DFT results

At the r2SCAN level, orthorhombic Mg3Rh2Ga3 [Cmcm, no. 63] shows a dNN(Rh–Ga) of 2.49 Å, a dNN(Mg–Rh) of 2.77 Å and a dNN(Mg–Ga) of 2.78 Å.
According to r2SCAN+U, trigonal CoPdTeO6 [P-31c, no. 163] has a dNN(Te–O) of 1.94 Å, a dNN(Pd–O) of 1.99 Å and a dNN(Co–O) of 2.13 Å.
At the r2SCAN level, hexagonal Hf6FeSn2 [P-62m, no. 189] shows a dNN(Hf–Fe) of 2.57 Å and a dNN(Hf–Sn) of 2.99 Å.
At the r2SCAN level, tetragonal Mg3AgSn2 [P4/mmm, no. 123] shows a dNN(Mg–Ag) of 2.86 Å and a dNN(Mg–Sn) of 3.18 Å.
At the r2SCAN+U level, Na2Mn3O7 [P-1] shows a dNN(Mn–O) of 1.83 Å and a dNN(Na–O) of 2.21 Å.
At the r2SCAN level, monoclinic Nb6Ru5Pt [C2/m, no. 12] shows a dNN(Nb–Ru) of 2.66 Å and a dNN(Nb–Pt) of 2.76 Å.
According to r2SCAN, rhombohedral EuNi12B6 [R-3m, no. 166] has a dNN(Ni–B) of 2.02 Å and a dNN(Eu–Ni) of 3.09 Å.
According to r2SCAN, CsUOsO6 [Imma] has a dNN(Os–O) of 1.88 Å, a dNN(U–O) of 2.07 Å and a dNN(Cs–O) of 3.34 Å.
According to r2SCAN, LiAgC2 [P-6m2] has a minimum C–C interatomic distance of 1.24 Å, a dNN(Ag–C) of 2.04 Å and a dNN(Li–C) of 2.26 Å.
At the r2SCAN+rVV10 level, Rb10Te4Se [I4/m] shows a dNN(Rb–Se) of 3.51 Å and a dNN(Rb–Te) of 3.64 Å.
According to r2SCAN+rVV10, tetragonal RaHI [P4/nmm, no. 129] has a dNN(Ra–H) of 2.80 Å and a dNN(H–I) of 3.61 Å.
At the r2SCAN+rVV10 level, tetragonal Ca6N2Te3 [I4/mmm, no. 139] shows a dNN(Ca–N) of 2.21 Å and a dNN(Ca–Te) of 3.21 Å.